Q: What does r2SCAN give for tetragonal GeRu$_4$Zn$_2$Zr in P4/mmm?
A: The energy above hull is 98 meV/atom, the cohesive energy is 5.00 eV/atom, the states at Fermi level is 0.71 per eV per atom, the unenhanced Sommerfeld coefficient is 13.44 mJ/(mol K²) and the density is 10.1 g/cm³.

Q: What does r2SCAN give for tetragonal Mg$_2$ScZn$_3$ in P4/mmm?
A: The energy above hull is 64 meV/atom, the cohesive energy is 2.17 eV/atom, the states at Fermi level is 0.41 per eV per atom, the unenhanced Sommerfeld coefficient is 5.82 mJ/(mol K²) and the density is 4.55 g/cm³.

Measurements on CoIn2 (CuMg2 type, Fddd) find a density of 8.68 g/cm³.
Q: What does r2SCAN give for CoIn2 in P-1?
A: The energy above hull is 54 meV/atom, the cohesive energy is 3.13 eV/atom, the states at Fermi level is 0.48 per eV per atom, the unenhanced Sommerfeld coefficient is 3.42 mJ/(mol K²) and the density is 8.62 g/cm³.

Q: What does r2SCAN give for monoclinic Ga$_5$Ni$_6$ in C2/m?
A: The energy above hull is 6 meV/atom, the cohesive energy is 4.21 eV/atom, the states at Fermi level is 0.45 per eV per atom, the unenhanced Sommerfeld coefficient is 11.7 mJ/(mol K²) and the density is 8.65 g/cm³.

Q: What does r2SCAN give for FePt3Al in C2/c?
A: The energy above hull is 52 meV/atom, the cohesive energy is 5.69 eV/atom, the states at Fermi level is 0.42 per eV per atom, the unenhanced Sommerfeld coefficient is 4.90 mJ/(mol K²), the density is 15.32 g/cm³ and the formation energy with spin-orbit coupling is -0.600 eV/atom.

Task: estimate the r2SCAN result for trigonal As$_2$Li$_2$Zr in P$\bar{3}$m1.
Answer: energy above hull 0.0 meV/atom, cohesive energy 3.95 eV/atom, states at Fermi level 0.05 per eV per atom, unenhanced Sommerfeld coefficient 0.65 mJ/(mol K²) and density 4.54 g/cm³

Q: What does r²SCAN+rVV10 give for Cs5GaAs2 in R-3m?
A: The energy above hull is 139 meV/atom, the cohesive energy is 2.02 eV/atom, the states at Fermi level is 0.36 per eV per atom, the unenhanced Sommerfeld coefficient is 6.72 mJ/(mol K²) and the density is 2.73 g/cm³.

Task: estimate the r2SCAN result for monoclinic IrLuO$_6$Sr$_2$ in P2$_1$/c.
Answer: energy above hull 0.0 meV/atom, cohesive energy 5.83 eV/atom, states at Fermi level 0.32 per eV per atom, unenhanced Sommerfeld coefficient 7.5 mJ/(mol K²), density 7.92 g/cm³ and formation energy with spin-orbit coupling -2.634 eV/atom

Task: estimate the r2SCAN result for monoclinic Na$_2$PaS$_6$Ti$_2$ in C2/m.
Answer: energy above hull 22 meV/atom, cohesive energy 4.92 eV/atom, states at Fermi level 0.22 per eV per atom, unenhanced Sommerfeld coefficient 5.6 mJ/(mol K²), density 3.94 g/cm³ and formation energy with spin-orbit coupling -1.689 eV/atom

Q: What does r²SCAN+rVV10 give for tetragonal IrLa$_4$S$_3$ in I4/mmm?
A: The energy above hull is 42 meV/atom, the cohesive energy is 6.21 eV/atom, the states at Fermi level is 1.04 per eV per atom, the unenhanced Sommerfeld coefficient is 19.68 mJ/(mol K²), the density is 6.74 g/cm³ and the formation energy with spin-orbit coupling is -1.993 eV/atom.

Task: estimate the r2SCAN result for Ti4NbC3N2 in R-3m.
Answer: energy above hull 10 meV/atom, cohesive energy 7.08 eV/atom, states at Fermi level 0.29 per eV per atom, unenhanced Sommerfeld coefficient 6.8 mJ/(mol K²) and density 5.72 g/cm³

Task: estimate the r²SCAN+rVV10 result for monoclinic Cr$_2$Se$_6$Tl$_3$U in C2/m.
Answer: energy above hull 19 meV/atom, cohesive energy 3.93 eV/atom, states at Fermi level 0.33 per eV per atom, unenhanced Sommerfeld coefficient 9.4 mJ/(mol K²), density 7.84 g/cm³ and formation energy with spin-orbit coupling -0.834 eV/atom

Q: What does r2SCAN give for tetragonal Ge$_4$IrLa$_2$Rh$_3$ in P$\bar{4}$m2?
A: The energy above hull is 0.0 meV/atom, the cohesive energy is 5.63 eV/atom, the states at Fermi level is 0.48 per eV per atom, the unenhanced Sommerfeld coefficient is 11.2 mJ/(mol K²), the density is 9.50 g/cm³ and the formation energy with spin-orbit coupling is -0.941 eV/atom.

Task: estimate the r2SCAN result for Ca2Ir3PdAs4 in P-4m2.
Answer: energy above hull 82 meV/atom, cohesive energy 4.80 eV/atom, states at Fermi level 0.38 per eV per atom, unenhanced Sommerfeld coefficient 8.9 mJ/(mol K²), density 9.61 g/cm³ and formation energy with spin-orbit coupling -0.680 eV/atom

Q: What does r2SCAN give for Ca3Ni2P3 in Cmcm?
A: The energy above hull is 63 meV/atom, the cohesive energy is 4.25 eV/atom, the states at Fermi level is 0.29 per eV per atom, the unenhanced Sommerfeld coefficient is 5.52 mJ/(mol K²) and the density is 3.71 g/cm³.

Task: estimate the r2SCAN result for Y2ZrAg in P4/mmm.
Answer: energy above hull 82 meV/atom, cohesive energy 4.28 eV/atom, states at Fermi level 0.79 per eV per atom, unenhanced Sommerfeld coefficient 7.48 mJ/(mol K²) and density 6.10 g/cm³

Task: estimate the r²SCAN+U+rVV10 result for Ag5CuBr8 in I-4.
Answer: energy above hull 37 meV/atom, states at Fermi level 0.82 per eV per atom, unenhanced Sommerfeld coefficient 26.9 mJ/(mol K²) and density 5.76 g/cm³

Task: estimate the r2SCAN result for monoclinic Ca$_3$Ge$_8$Rh$_3$ in C2/m.
Answer: energy above hull 144 meV/atom, cohesive energy 4.33 eV/atom, states at Fermi level 0.37 per eV per atom, unenhanced Sommerfeld coefficient 12.2 mJ/(mol K²) and density 6.44 g/cm³

Q: What does r2SCAN give for tetragonal Au$_4$Ba$_2$Ga$_3$Mg in P$\bar{4}$m2?
A: The energy above hull is 34 meV/atom, the cohesive energy is 3.43 eV/atom, the states at Fermi level is 0.68 per eV per atom, the unenhanced Sommerfeld coefficient is 16.0 mJ/(mol K²), the density is 9.23 g/cm³ and the formation energy with spin-orbit coupling is -0.643 eV/atom.

Q: What does r2SCAN give for tetragonal Ru$_5$Si$_2$ZnZr$_2$ in P4/mbm?
A: The energy above hull is 25 meV/atom, the cohesive energy is 6.01 eV/atom, the states at Fermi level is 0.48 per eV per atom, the unenhanced Sommerfeld coefficient is 11.4 mJ/(mol K²) and the density is 8.97 g/cm³.

Task: estimate the r2SCAN result for rhombohedral NP$_3$Se$_3$Y$_8$ in R$\bar{3}$m.
Answer: energy above hull 103 meV/atom, cohesive energy 5.50 eV/atom, states at Fermi level 0.50 per eV per atom, unenhanced Sommerfeld coefficient 17.7 mJ/(mol K²) and density 4.93 g/cm³

Task: estimate the r²SCAN+rVV10 result for CsNiP in P-1.
Answer: energy above hull 0.0 meV/atom, cohesive energy 3.60 eV/atom, states at Fermi level 0.46 per eV per atom, unenhanced Sommerfeld coefficient 3.27 mJ/(mol K²) and density 4.11 g/cm³

Q: What does r2SCAN give for cubic MnS$_8$Zr$_4$ in F$\bar{4}$3m?
A: The energy above hull is 14 meV/atom, the cohesive energy is 5.52 eV/atom, the states at Fermi level is 0.52 per eV per atom, the unenhanced Sommerfeld coefficient is 15.7 mJ/(mol K²) and the density is 3.83 g/cm³.

Q: What does r2SCAN give for hexagonal Bi$_3$FeZr$_5$ in P$\bar{6}$2m?
A: The energy above hull is 3 meV/atom, the cohesive energy is 4.85 eV/atom, the states at Fermi level is 0.52 per eV per atom, the unenhanced Sommerfeld coefficient is 10.98 mJ/(mol K²), the density is 9.54 g/cm³ and the formation energy with spin-orbit coupling is -0.376 eV/atom.